Simulation summary

According to r²SCAN, a Nb2Se/O-terminated diamond(111) Schottky contact has an interfacial energy of -5.56 J m-2.
According to r²SCAN, YCoRuSi2 (space group I-4m2) has a plasma frequency ωp of 4.69 eV, a Fermi velocity vF (rms) of 5.96 ×10⁵ m/s, a figure of merit ρ0λ of 13.6 ×10⁻¹⁶ Ω m², a minimum plasma frequency of 4.00 eV, a largest principal plasma frequency of 5.83 eV and a product of bulk resistivity and mean free path (ρ0λ) along the optimal axis of 9.01 ×10⁻¹⁶ Ω m².
According to HISS+SOC, K2GaScO4 (space group P2/m) has a lowest zone-centre optic mode frequency (negative when imaginary) of 121.6 cm⁻¹.
At the r2SCANh level, B2 CuZn shows a length of lattice vector a of 2.923 Å. Experimentally, it has a = 2.94 Å (β', B2, phase below 450 °C).